First-principles data

Crystal	Method	Remark	Result
film of MgO₂H₂(0001) on Ge(100), coincidence cell 3	r2SCAN+rVV10	-	work of separation per unit area 0.219 J/m^2; minimum distance across the interface d_min 2.57 Å; interfacial dipole shift -0.511 eV
Pnma MoO3(100) on F-43m ZnSe(110)	r2SCAN+rVV10	-	work of separation per unit area 0.277 J/m^2; minimum distance across the interface d_min 2.15 Å; interfacial dipole shift 0.398 eV
bilayer CaThBr6	r2SCAN+rVV10	-	separation energy per unit area 0.347 J/m^2; shear-mode force constant per unit area 43.4 GPa/nm; van der Waals gap (nucleus to nucleus) 1.66 Å
CuPd(110) in contact with OsO₂(101) (rutile structure)	r2SCAN+rVV10	-	interface separation energy 2.00 J/m^2; Wad (capped at 2γ_metal) 2.00 J/m^2; Young's contact angle 89 degrees; separation between the metal and substrate slabs 1.76 Å
film of MgAl₂O₄(110) on BP(110)	r2SCAN+rVV10	-	work of separation per unit area 1.57 J/m^2; minimum distance across the interface d_min 1.45 Å; interfacial dipole shift -1.37 eV
film of Ti₃Al(0001) on ZrSe₂(0001)	r2SCAN+rVV10	this method failed a lab check: work of separation	work of separation per unit area 1.80 J/m^2
film of Cr₃C₂(001) on AgAlTe₂(103)	r2SCAN+rVV10	this method failed a lab check: work of separation	work of separation per unit area 2.02 J/m^2
Ru(0001) in contact with Bi₂O₃(010) (bismite structure)	r2SCAN+rVV10	this method failed a lab check: a work of adhesion's change between two substrates	interface separation energy 1.14 J/m^2; Wad (capped at 2γ_metal) 1.14 J/m^2; Young's contact angle 130 degrees
film of V₃Si(100) on MoP(10-10)	r2SCAN+rVV10	-	work of separation per unit area 4.17 J/m^2; minimum distance across the interface d_min 2.41 Å; work function difference (film minus the substrate) -1.24 eV
film of Pt(100) on ZrSiSe(001)	r2SCAN+rVV10	-	work of separation per unit area 1.93 J/m^2; minimum distance across the interface d_min 2.33 Å; work function difference (film minus the substrate) 0.855 eV
R-3c AlF3(01-12) on R-3c GaF3(01-12)	r2SCAN+rVV10	-	work of separation per unit area 2.10 J/m^2; minimum distance across the interface d_min 1.80 Å; interfacial dipole shift 0.38 eV
Pbca PdSe2(001) on Fm-3m PbS(100)	r2SCAN+rVV10	-	work of separation per unit area 0.410 J/m^2; minimum distance across the interface d_min 3.23 Å; interfacial dipole shift 0.211 eV